DFT results

MgLa12In3 (P4/mmm)
functional: PET-OMat-S (machine-learned potential)
single-crystal elastic constant C44: 21.70 GPa
Poisson's ratio (Voigt–Reuss–Hill average): 0.296

K7O2I3 (Cmmm)
functional: r2SCAN+rVV10
volume per atom: 31.0 Å3/atom

Ta6Fe16Si7 (Fm-3m)
functional: PBEsol
density ρ: 10.62 g/cm³
E_hull (compound itself excluded from the hull): -47 meV atom⁻¹
total DOS at the Fermi energy: 0.69 per eV per atom

β-Ga2O3, C incorporated on the O sublattice paired with Sn incorporated on the Ga sublattice
functional: PBE0
Eb (C_O⁰ + Sn_Ga⁺ → (C_O–Sn_Ga)⁺, energy released on pairing): 0.25 eV
Eb (C_O²⁻ + Sn_Ga⁺ → (C_O–Sn_Ga)⁻, energy released on pairing): 1.55 eV

KCrO3F (P1)
functional: HSE06
calculated Eg: 4.29 eV

Mg4RhPd3 (R-3m)
functional: r2SCAN
dNN(Mg–Rh): 2.67 angstrom
dNN(Mg–Pd): 2.69 angstrom

K2Pt(CN)6 (P-31m), n-type carriers
functional: r2SCAN+SOC
remark: The electrons are so heavy that they may hop rather than move in bands, which the calculation assumes
(S²σ/τ)_max at room temperature: 6.1 ×10¹⁰ W/(m K² s)
(S²σ/τ)_max at T = 600 K: 4.1 ×10¹⁰ W/(m K² s)
(S²σ/τ)_max at T = 900 K: 2.9 ×10¹⁰ W/(m K² s)

PtP2S6 (R3), calculated at 600 K
functional: r2SCAN+rVV10
κph: 5.1 W/m-K
kL (no isotope scattering): 5.1 W/m-K
lattice thermal conductivity κL for 100 nm grains: 3.1 W/m-K
phonon thermal diffusivity Dph: 2.7 mm²/s
isochoric heat capacity per unit volume: 1.91 MJ/(m³ K)
heat-capacity-weighted relative anharmonic linewidth (% of phonon frequency): 1.7